r2SCAN+rVV10 predicts that K2GeO3 in Cmc2_1 has a cell volume V (Z = 4) of 426.7 Å³.

LDA predicts that Zr5TiN6 in C2/m has a cell volume V of 268.7 Å³, a number of formula units Z of 2 and a volume per atom of 11.19 Å³.

TPSS predicts that MgHg2S3 in Cmc21 has a cell volume V (24 atoms) of 614.5 Å³ and a volume per atom of 25.60 Å³.

PBE gives CsMgVO4 in P63 a cell volume V of 272.7 Å³ and a number of formula units Z of 2.

PBEsol gives FeCo3Ni2 in P-1 a cell volume V (12 atoms) of 126.4 Å³.

r2SCAN+D3(BJ) predicts that InB3Sb2As2 in R3m has a cell volume V (hexagonal axes, Z = 3) of 457.3 Å³ and a volume per atom of 19.06 Å³.

r2SCAN predicts that CaPtSi2 in Cmcm has a cell volume V of 297.9 Å³ and a number of formula units Z of 4.

PET-OMAD-S (machine-learned potential) gives Cs2CuAlI6 in P4/mmm a cell volume V of 355.8 Å³ and a number of atoms in the cell of 10.

PET-MAD-S 1.6 (machine-learned potential) predicts that ZrTiCo2Cu2In2 in P-4m2 has a cell volume V of 120.1 Å³ and a number of formula units Z of 1.

r2SCAN gives DyRhZn in Pnma a cell volume V (12 atoms) of 221.3 Å³.

MACE-MPA-0+D3(BJ) (machine-learned potential) gives Sr3CaTa2O9 in P-3m1 a cell volume V of 213.6 Å³ and a number of atoms in the cell of 15.

rev-vdW-DF2 gives SnWS3Se in C2/m a cell volume V (Z = 4) of 519.8 Å³.

PBE gives La3Ni5Ge in Imma a cell volume V of 667.4 Å³ and a number of formula units Z of 4.

r2SCAN gives VCr2GeB4 in Pmmm a cell volume V of 70.00 Å³ and a number of formula units Z of 1.

PBEsol predicts that Ti2Nb2Si3Ge in Pmm2 has a cell volume V of 121.4 Å³ and a number of atoms in the cell of 8.

r2SCAN predicts that Mg4AuGa in P4/mmm has a cell volume V of 132.2 Å³ and a number of formula units Z of 1.

r2SCAN+rVV10 predicts that Si2H2Cl4 in P2_1/c has a cell volume V of 361.5 Å³ and a number of atoms in the cell of 16.

PBEsol gives Fe7Sn in I4/mmm a cell volume V (Z = 2) of 192.6 Å³.

r2SCAN predicts that SrBaHf2O6 in P4/mmm has a cell volume V of 141.3 Å³ and a number of formula units Z of 1.

GFN1-xTB (tight binding) gives TiS in I4_1md a cell volume V (8 atoms) of 126.7 Å³.

PBE+D3 predicts that NaSb in P4/mmm has a cell volume V (2 atoms) of 50.29 Å³.

WC predicts that HfMo3N4 in P2/m has a cell volume V (Z = 1) of 82.61 Å³.

PET-MAD-S 1.6 (machine-learned potential) predicts that Pb3ZnSe4 in R-3m has a cell volume V (hexagonal axes, Z = 3) of 636.9 Å³.

PBEsol predicts that AlTaO4 in Pbcn has a cell volume V of 241.0 Å³ and a number of atoms in the cell of 24.